Computed values

Task: estimate the PET-OMat-S (machine-learned potential) result for tetragonal La2NiGaSb4 (P-4m2, No. 115).
Answer: unit cell volume (8 atoms) 203.7 Å³

Q: What does MACE-MPA-0 (machine-learned potential) give for In4Co4BiSb3 (P-43m)?
A: The unit cell volume is 242.9 Å³ and the number of atoms in the cell is 12.

Task: estimate the PET-OMat-S+D3(BJ) (machine-learned potential) result for Y2CBr2 (R-3m).
Answer: unit cell volume (hexagonal axes) 350.3 Å³ and number of atoms in the cell 15

Task: estimate the r2SCAN meta-GGA result for trigonal InGaAs2 (P3m1, No. 156).
Answer: unit cell volume 204.8 Å³ and number of formula units Z 2

Q: What does PET-OMat-S (machine-learned potential) give for orthorhombic Cd3HgSe2Te2 (Amm2, No. 38)?
A: The unit cell volume is 531.9 Å³, the number of formula units Z is 2 and the volume per atom is 33.25 Å³.

Q: What does MACE-MPA-0 (machine-learned potential) give for tetragonal TaTe4 (P4/mcc, No. 124)?
A: The unit cell volume (10 atoms) is 297.8 Å³.

Task: estimate the PBE+D3(BJ) result for monoclinic Nb2W2S6TeSe (Pm, No. 6).
Answer: unit cell volume 229.9 Å³, number of atoms in the cell 12 and volume per atom 19.15 Å³

Task: estimate the r2SCAN meta-GGA result for monoclinic AgPbBi (C2/m, No. 12).
Answer: unit cell volume (12 atoms) 344.8 Å³

Q: What does rigid-ion Morse (force field) give for CaZrTi2O7 (C2) (remark: doubtful: it relaxed to a cell whose proportions differ from the given one's by over 8%)?
A: The unit cell volume (Z = 2) is 316.5 Å³.

Q: What does r2SCAN meta-GGA give for rock-salt ZrAs?
A: The unit cell volume (Z = 4) is 162.7 Å³ and the volume per atom is 20.34 Å³.

Q: What does PET-MAD-S 1.6 (machine-learned potential) give for tetragonal FrCs2NbO4 (I-42m, No. 121)?
A: The unit cell volume (16 atoms) is 421.0 Å³ and the volume per atom is 26.31 Å³.

Q: What does r2SCAN+rVV10 give for tetragonal tungsten bronze Ba3Nb5O15?
A: The unit cell volume is 632.5 Å³ and the number of atoms in the cell is 46.